Within DFT (r2SCAN), Tb3Mn2C6 in P6_3/m is found to have a vibrational free energy (50 K) of 75 meV/atom, a vibrational free energy (100 K) of 73 meV/atom, a vibrational free energy (200 K) of 62 meV/atom, a vibrational free energy (298 K) of 44 meV/atom, a vibrational free energy (600 K) of -45 meV/atom and a vibrational free energy (1000 K) of -218 meV/atom.
Ag6SiO4(SeO4) in I4_1/amd was studied in DFT (r2SCAN), where its vibrational free energy (50 K) equals 57 meV/atom, its vibrational free energy (100 K) equals 53 meV/atom, its vibrational free energy (200 K) equals 36 meV/atom, its vibrational free energy (298 K) equals 11 meV/atom, its vibrational free energy (600 K) equals -104 meV/atom and its vibrational free energy (1000 K) equals -312 meV/atom.
Within r2SCAN+rVV10, PTeSe3 in P2_1/c is found to have a vibrational free energy (50 K) of 29 meV/atom, a vibrational free energy (100 K) of 21 meV/atom, a vibrational free energy (200 K) of -6 meV/atom, a vibrational free energy (298 K) of -43 meV/atom, a vibrational free energy (600 K) of -201 meV/atom and a vibrational free energy (1000 K) of -469 meV/atom.
Within DFT (r2SCAN), anti-NiAs-type rhodium monoboride is found to have a vibrational free energy (50 K) of 61 meV/atom, a vibrational free energy (100 K) of 60 meV/atom, a vibrational free energy (200 K) of 51 meV/atom, a vibrational free energy (298 K) of 34 meV/atom, a vibrational free energy (600 K) of -54 meV/atom and a vibrational free energy (1000 K) of -228 meV/atom.
strontium dioxide in C2/c was studied in DFT (r2SCAN), where its vibrational free energy (50 K) equals 53 meV/atom, its vibrational free energy (100 K) equals 51 meV/atom, its vibrational free energy (200 K) equals 39 meV/atom, its vibrational free energy (298 K) equals 17 meV/atom, its vibrational free energy (600 K) equals -87 meV/atom and its vibrational free energy (1000 K) equals -283 meV/atom.
Within r2SCAN+rVV10, As2Te2S in R-3m is found to have a vibrational free energy (50 K) of 21 meV/atom, a vibrational free energy (100 K) of 15 meV/atom, a vibrational free energy (200 K) of -12 meV/atom, a vibrational free energy (298 K) of -50 meV/atom, a vibrational free energy (600 K) of -212 meV/atom and a vibrational free energy (1000 K) of -485 meV/atom.
LaAs2P in Pm was studied in DFT (r2SCAN), where its vibrational free energy (50 K) equals 30 meV/atom, its vibrational free energy (100 K) equals 25 meV/atom, its vibrational free energy (200 K) equals 5 meV/atom, its vibrational free energy (298 K) equals -26 meV/atom, its vibrational free energy (600 K) equals -165 meV/atom and its vibrational free energy (1000 K) equals -408 meV/atom.
Ba2VS3F2 in Pnma was studied in DFT (r2SCAN), where its vibrational free energy (50 K) equals 35 meV/atom, its vibrational free energy (100 K) equals 32 meV/atom, its vibrational free energy (200 K) equals 13 meV/atom, its vibrational free energy (298 K) equals -15 meV/atom, its vibrational free energy (600 K) equals -145 meV/atom and its vibrational free energy (1000 K) equals -375 meV/atom.
VMo3 in Fm-3m was studied in DFT (r2SCAN), where its vibrational free energy (50 K) equals 40 meV/atom, its vibrational free energy (100 K) equals 38 meV/atom, its vibrational free energy (200 K) equals 25 meV/atom, its vibrational free energy (298 K) equals 3 meV/atom, its vibrational free energy (600 K) equals -108 meV/atom and its vibrational free energy (1000 K) equals -314 meV/atom.
α-sodium monouranate was studied in DFT (r2SCAN), where its vibrational free energy (50 K) equals 55 meV/atom, its vibrational free energy (100 K) equals 52 meV/atom, its vibrational free energy (200 K) equals 41 meV/atom, its vibrational free energy (298 K) equals 20 meV/atom, its vibrational free energy (600 K) equals -80 meV/atom and its vibrational free energy (1000 K) equals -270 meV/atom.
SrLaCuGaO5 in Cm was studied in DFT (r2SCAN), where its vibrational free energy (50 K) equals 54 meV/atom, its vibrational free energy (100 K) equals 52 meV/atom, its vibrational free energy (200 K) equals 40 meV/atom, its vibrational free energy (298 K) equals 20 meV/atom, its vibrational free energy (600 K) equals -82 meV/atom and its vibrational free energy (1000 K) equals -273 meV/atom.
BaSrTiO4 in I4mm was studied in DFT (r2SCAN), where its vibrational free energy (50 K) equals 53 meV/atom, its vibrational free energy (100 K) equals 50 meV/atom, its vibrational free energy (200 K) equals 38 meV/atom, its vibrational free energy (298 K) equals 17 meV/atom, its vibrational free energy (600 K) equals -85 meV/atom and its vibrational free energy (1000 K) equals -279 meV/atom.